GGA-PBE run on MoNbV (space group I4mm, #107) finished: volume of the conventional unit cell (Z = 2) = 94.32 Å³, volume per atom = 15.72 Å³
GGA-PBE run on BaPbRu2O6 (space group Imm2) finished: volume of the conventional unit cell = 260.6 Å³, number of atoms in the cell = 20
r²SCAN run on Cu4ThY (space group Imm2, #44) finished: volume of the conventional unit cell = 221.4 Å³, number of atoms in the cell = 12
GGA-PBEsol run on AlNi2 (space group Cmc21, #36) finished: volume of the conventional unit cell = 139.0 Å³, number of atoms in the cell = 12
r²SCAN run on LiBaAcIrO6 (space group F-43m) finished: volume of the conventional unit cell = 512.8 Å³, number of formula units Z = 4
GGA-PBEsol run on Na2CdCl4 (space group Cmmm) finished: volume of the conventional unit cell (14 atoms) = 349.0 Å³, volume per atom = 24.93 Å³
PET-OMat-S (machine-learned potential) run on GaAlBiAs (space group I212121) finished: volume of the conventional unit cell = 451.1 Å³, number of atoms in the cell = 16
MACE-MPA-0 (machine-learned potential) run on NbSi4Ta (space group P2, #3) finished: volume of the conventional unit cell = 262.1 Å³, number of formula units Z = 3